DFT results

We ran r2SCAN with HSE06 band edges on a nitrogen atom occupying an oxygen lattice site in BaAgP3O9 (space group P2_12_12_1) (4a (0.08, 0.4, 0.77), allowed μi giving the lowest defect ΔHf) (remark: further charges may be stable) and found that its charge-state -1 formation energy (EF at the VB maximum) is 4.21 eV.